Computed values

r²SCAN+U predicts that LaMo2O6 [P21] has a rigidity modulus of 46.3 GPa, a modulus of elasticity in tension of 124 GPa, a Poisson's ratio (μ) of 0.34, a volumetric mass density of 5.64 g cm⁻³, a K of 125 GPa and an elastic anisotropy index Aᵁ of 1.0.
r²SCAN gives LaYRh [P21/c] an interband contribution to ε2 at 3 eV of 12 and an interband contribution to ε2 at 5 eV of 6.0.
r²SCAN+SOC gives BaAuSiGe2 [I4mm] a formation energy per atom of -0.46 eV atom⁻¹.
r²SCAN predicts that Sr3Zn2Ge3 [Cmcm] has a solar energy absorption of an opaque layer of 50 %, a luminous transmittance of a 10 nm thick film of 19 %, a width of the hyperbolic frequency range of 0.00 eV and a mean interband ε″ (800–2500 nm) of 12.
SevenNet-l3i5 (machine-learned potential) predicts that Ni4SnSiO8 [F-43m] (at 4 GPa) (remark: without LO-TO splitting) has a highest optical phonon frequency at Γ of 793 cm⁻¹.
r²SCAN predicts that Sr3LaTa3O12 [R3m] has a me* (DOS) of 3.4 mₑ, a conduction-band effective DOS at 300 K of 1.6e+20 per cm³, an energy difference between the first and second conduction bands of 0.00 eV, a mh* of 3.5 mₑ, a mdh* of 4.1 mₑ and an effective density of states at the valence band edge at 300 K of 2.1e+20 per cm³.
r²SCAN gives MgHfNi2 [P4/mmm] an interband contribution to ε2 at 3 eV of 11 and an interband contribution to ε2 at 5 eV of 8.4.
r²SCAN predicts that HfMoGa2 [Pnma] has an unscreened free-carrier plasma energy ħω_p of 2.81 eV, a smallest principal value of unscreened ħω_p of 2.18 eV, a lowest plasmon energy of 17.90 eV, a solar energy absorption of an opaque layer of 46 %, a luminous transmittance of a 10 nm thick film of 22 % and a width of the hyperbolic frequency range of 0.00 eV.
GGA-PBEsol predicts that CoSb3 [Im-3] has a bulk elastic modulus of 97 GPa. In the lab, CoSb3 (Im-3) shows a bulk modulus of 90 GPa (skutterudite).
r²SCAN+rVV10 predicts that a film of LiBr(100) [Fm-3m] on KPrTe2(0001) [R-3m], fit 2 has a work of separation W_sep of 0.164 J/m², a minimum atom–atom distance between film and substrate of 3.31 Å and an interface dipole (ID) of 0.461 eV.
HSE predicts that C16H22CdN4O8 [P-1] has a calculated band gap of 3.19 eV.
r²SCAN+rVV10 predicts that AuAlTe2 [Ibam] has a CBM effective mass of 0.25 mₑ.
HSE06+SOC gives BiMgO3 [Pnma] a Sc (undoped, 300 K) of 22 uV/K, a Sc (undoped, 600 K) of -36 uV/K and a Sc (undoped, 900 K) of -63 uV/K.
r²SCAN with HSE06 band edges predicts that the Li_Cu defect in LiCuO [I4/mmm] (in the growth environment that most promotes this defect) has an energy of defect formation with the Fermi level at the gap centre of 0.36 eV.
r²SCAN predicts that ScPd6Sn2 [C2/m] has an ε′(633 nm) of -4.6 and an absorptive part ε2 of the complex permittivity for 633 nm light of 15.
HSEsol gives stannite Cu2ZnSnS4 a hole effective mass (harmonic mean over directions) of 0.377 mₑ.
r²SCAN predicts that BeTiIrGa [F-43m] has a formation energy per atom of -0.57 eV atom⁻¹.
r²SCAN+D3(BJ) gives a sheet of Ga2S3 [Cmc21] (2 layers) a cleaving energy of 0.32 J/m².
r²SCAN gives Rb2La2PuO6 [C2/m] a μ0M of 0.20 T.
HSE06+SOC predicts that negative charge carriers (e⁻) in NbSb2 [C2/m] has a Seebeck coefficient at 600 K and a carrier concentration of 1e+18 cm⁻³ of -33 uV/K, a Seebeck coefficient at 600 K and a carrier concentration of 1e+19 cm⁻³ of -35 uV/K, a Seebeck coefficient at 600 K and a carrier concentration of 1e+20 cm⁻³ of -57 uV/K and a Seebeck coefficient at 600 K and a carrier concentration of 1e+21 cm⁻³ of -48 uV/K.
PET-OMAD-S (machine-learned potential) gives In2BiSbSe4 [P2/m] (under biaxial strain of +0.8% in the (001) plane) a wavenumber of the lowest-lying optical phonon at the Brillouin zone centre (negative if imaginary) of 41.83 cm⁻¹.
r²SCAN+rVV10 with HSE06 band edges predicts that the H_i defect in BaY2Te4 [Pnma] has a transition level ε(+1/-1) measured from the VBM of 0.70 eV and a transition level ε(+1/-1) measured down from the CBM of 0.71 eV.
LAK gives rock-salt TiN [Fm-3m] a formation energy per atom of -1.80 eV atom⁻¹. Experiment gives it a formation enthalpy of -80.5 kcal/mol (face-centred cubic).
r²SCAN predicts that HfVB4 [Immm] has a net magnetization of 0.12 μ_B/atom.